Simulation summary

revPBE run on hexagonal GeMo (P-6m2) finished: volume of the conventional unit cell (Z = 1) = 32.87 Å³
vdW-DF2 run on half-Heusler BiCoZr finished: conventional cell volume = 261.0 Å³, number of atoms in the cell = 12